DFT results

According to r2SCAN+rVV10, a configurationally random alloy of Sr0.057Hg0.943Se in F-43m, #216 (remark: The cell didn't keep the structure that is given, since its atoms moved up to 1.9 Å from their sites, so its values are those of a distorted form) has an enthalpy of mixing of 2.6 meV atom⁻¹, an Ω (regular solution model) of 0.098 eV per shared site, a crystal density of 7.91 g/cm^3 and a volume expansion relative to Vegard's rule of -3.2 %.
According to r2SCAN, a configurationally random alloy of SrSn0.125Hf0.875O3 in I4/mcm, #140 (remark: The cell didn't keep the structure that is given, since the atoms of one kind of site moved 0.33 Å together, so its values are those of a distorted form) has an enthalpy of mixing of -6.5 meV atom⁻¹, an Ω (regular solution model) of -0.297 eV per shared site, a crystal density of 7.47 g/cm^3 and a volume expansion relative to Vegard's rule of 0.0 %.
According to r2SCAN+U, a random alloy of LuV0.5Co0.5O3 in Pnma has an enthalpy of mixing of -40.6 meV atom⁻¹, an Ω (regular solution model) of -0.811 eV per shared site, a net magnetic spin moment μ_spin of 0.15 Bohr magnetons per atom, a crystal density of 8.67 g/cm^3 and a volume expansion relative to Vegard's rule of 2.0 %.
At the r2SCAN level, a configurationally random alloy of Co0.25Fe0.75Pt in P4/mmm, #123 shows an enthalpy of mixing of -20.5 meV atom⁻¹, an Ω (regular solution model) of -0.218 eV per shared site, a net magnetic spin moment μ_spin of 1.66 Bohr magnetons per atom, a crystal density of 15.14 g/cm^3 and a volume expansion relative to Vegard's rule of 0.3 %.
According to r2SCAN+rVV10, a configurationally random alloy of Sn0.625Ge0.375Se in Pnma, #62 has an enthalpy of mixing of 6.1 meV atom⁻¹, an Ω (regular solution model) of 0.052 eV per shared site, a crystal density of 5.77 g/cm^3 and a volume expansion relative to Vegard's rule of 0.5 %.